Computed values

cubic Co3Ge (space group Pm-3m) by WC -> DOS within ~0.2 eV of E_F 1.683 states/eV per atom, mean Fermi velocity ⟨v_F⟩ 1.355 10⁵ m/s, spin polarization P close to the Fermi level -75.91 %, maximum spin magnetic moment on a single atom 1.082 Bohr magnetons
hexagonal C (0001) on a λ-LaBO3 (100) substrate by r²SCAN+rVV10 -> minimum interfacial distance 2.91 angstrom, dipole potential step across the interface -0.471 eV
orthorhombic Ni2AuSn (space group Amm2) by vdW-DF-cx -> DOS within ~0.2 eV of E_F 0.700 states/eV per atom
triclinic Sn3Bi3Sb (space group P-1) by r²SCAN+rVV10 -> density of states at the Fermi energy 0.48 per eV per atom
cristobalite-like GeSe2 (space group I-42d), at 600 K by r²SCAN+rVV10 -> force from third-order IFCs as % of that from second-order IFCs at classical thermal displacements 24, 100 × τ_4ph⁻¹/τ_total⁻¹ for heat-carrying modes 20, tunnelling contribution as a percentage of thermal conductivity 6
Sr2InSbTe5 (space group Cmc21) by r²SCAN+rVV10 -> mean Bader basin volume V_Bader of Sr 21.0 Å3, mean Bader basin volume V_Bader of In 22.8 Å3, mean Bader basin volume V_Bader of Sb 25.4 Å3, mean Bader basin volume V_Bader of Te 43.0 Å3
Bi2Te3 on ZrNI by r²SCAN+rVV10 -> binding energy E_b 13.85 meV/Å², interlayer distance 3.746 angstrom
rhombohedral Sr2Pd3Cu (space group R-3m) by r2SCAN -> free-carrier plasma energy without interband screening 3.91 eV, lowest of the three principal unscreened plasma energies 3.77 eV, energy of the lowest plasmon mode 7.86 eV, solar-weighted absorptance of an optically thick sample 45 %, daylight transmission at 10 nm thickness 26 %, bandwidth of hyperbolic dispersion 0.00 eV
monoclinic Na2CaIrCl8 (space group P2/m) by r²SCAN+rVV10 -> mean Bader basin volume V_Bader of Na 9.1 Å3, mean Bader basin volume V_Bader of Ca 13.7 Å3, mean Bader basin volume V_Bader of Ir 14.1 Å3, mean Bader basin volume V_Bader of Cl 31.2 Å3
rhombohedral K2PbCr2O8 (space group R-3m) by r²SCAN+SOC -> r2SCAN+SOC band gap 2.48 eV
cubic Ar (111) deposited on ε-GaSe (0001) by r²SCAN+rVV10 with HSE06 band edges -> E_v(Ar) - E_v(GaSe) -5.59 eV, E_c(Ar) - E_c(GaSe) 3.04 eV
Ti2VIr (space group P4/mmm) by r2SCAN -> imaginary part of the dielectric constant due to interband transitions at 0.5 eV 63, imaginary part of the dielectric constant due to interband transitions at 0.75 eV 42, imaginary part of the dielectric constant due to interband transitions at 1 eV 37, imaginary part of the dielectric constant due to interband transitions at 1.25 eV 36, imaginary part of the dielectric constant due to interband transitions at 1.5 eV 36, imaginary part of the dielectric constant due to interband transitions at 2 eV 23
Al on amorphous HfSiO4 by r2SCAN (remark: a learned potential made the glass; this method failed a lab check: effective work function on HfO₂) -> effective workfunction Φ_eff 3.914 eV
RbAuF2 (space group P63/mmc) by r²SCAN+SOC -> VB spin splitting 0.00 meV, valence-band spin-splitting constant 0.00 eV Å, CB spin splitting 0.00 meV, CB spin-splitting coefficient α 0.00 eV Å
tetragonal SrSnO3 (space group I4/mcm), substitutional aluminum impurity at the tin site by r²SCAN with HSE06 band edges (remark: further charges may be stable) -> number of unpaired electrons (q = 0) 1, number of unpaired electrons (q = -1) 0.00
monoclinic ordered Sr0.25Ca0.75HfO3 (space group Pm) by r2SCAN (remark: signs depend on the cell's orientation) -> piezoelectric modulus d11 -1.1 pC/N, piezoelectric modulus d12 0.5 pC/N, piezoelectric modulus d13 0.5 pC/N, piezoelectric modulus d15 1.5 pC/N, piezoelectric modulus d24 0.7 pC/N, piezoelectric modulus d26 -1.9 pC/N